Computed values

MgGa3(111) surface (space group Pm-3m), film thickness 4.8 Å | r2SCAN+SOC | work function Φ 3.96 eV
cubic quadruple perovskite LaMn7O12(110) surface, top layer 2 O, then O | DFT-r2SCAN | work function Φ 4.67 eV